{"compound": "rhombohedral TiMn3O6", "space_group": "#146", "method": "GGA-PBE", "cell volume (hexagonal axes, 30 atoms) [Å³]": 315.8}
{"compound": "trigonal BeGeSb2", "space_group": "#156", "method": "PET-OMAD-S (machine-learned potential)", "unit-cell volume [Å³]": 99.89, "number of formula units Z": 1}
{"compound": "tetragonal Ta3W2V", "space_group": "#123", "method": "SevenNet-l3i5 (machine-learned potential)", "cell volume V [Å³]": 99.49, "number of atoms in the cell": 6, "volume per atom [Å³]": 16.58}
{"compound": "Li3LaAs2", "space_group": "P-3m1", "method": "r²SCAN", "unit cell volume (Z = 1) [Å³]": 115.1, "volume per atom [Å³]": 19.18}
{"compound": "WCo", "space_group": "Pmma", "method": "rVV10", "unit cell volume (Z = 2) [Å³]": 53.48, "volume per atom [Å³]": 13.37}
{"compound": "orthorhombic MgCdHF3", "space_group": "#63", "method": "GGA-PBEsol", "unit cell volume [Å³]": 299.0, "number of atoms in the cell": 24}
{"compound": "cubic Zr3Al3C", "space_group": "#227", "method": "r²SCAN", "conventional cell volume [Å³]": 1903, "number of formula units Z": 16, "volume per atom [Å³]": 16.99}
{"compound": "orthorhombic Mg4Te3S", "space_group": "#25", "method": "HSEsol", "unit-cell volume [Å³]": 239.7, "number of formula units Z": 1}
{"compound": "cubic Laves phase CaIr2", "method": "r²SCAN", "cell volume V [Å³]": 428.9, "number of formula units Z": 8, "volume per atom [Å³]": 17.87}
{"compound": "tetragonal Ni8B3C", "space_group": "#89", "method": "PET-OMat-S (machine-learned potential)", "unit cell volume [Å³]": 104.6, "number of formula units Z": 1}
{"compound": "Sc16Mo7PoO48", "space_group": "Fmmm", "method": "r2SCANh", "volume of the unit cell (288 atoms) [Å³]": 3367}
{"compound": "tetragonal CaBe8Cd7Sn16P32", "space_group": "#81", "method": "r2SCANh", "cell volume [Å³]": 1446, "number of formula units Z": 1}